First-principles data

| Crystal | Space group | Theory | Result |
|---|---|---|---|
| Zn₂Ni₄Y₂La | C2/m | DFT (r2SCAN) | unit cell volume 325.8 Å³; number of atoms in the cell 18 |
| Ga₃ScO₃N₂ | P6₃/mmc | hybrid DFT (HSE06) | unit cell volume 202.3 Å³; number of atoms in the cell 18; volume per atom 11.24 Å³ |
| TaRuRhGe | I-4m2 | DFT (r2SCAN) | unit cell volume (8 atoms) 117.5 Å³ |
| ZnCu₂Pt | I4̄m2 | DFT (r2SCAN) | unit cell volume 103.4 Å³; number of atoms in the cell 8; volume per atom 12.93 Å³ |
| Y2Mg2O5 | R-3m | DFT (r2SCAN) | unit cell volume (hexagonal axes, 27 atoms) 343.7 Å³; volume per atom 12.73 Å³ |
| Al₃B₄N₄P₃ | Imm2 | rev-vdW-DF2 | unit cell volume (Z = 2) 300.9 Å³ |
| La₃Sb₂O | Pnma | r2SCAN+rVV10 | unit cell volume 709.0 Å³; number of formula units Z 4 |
| Ir2O5 | C2/c | r2SCAN+rVV10 | unit cell volume (28 atoms) 292.9 Å³; volume per atom 10.46 Å³ |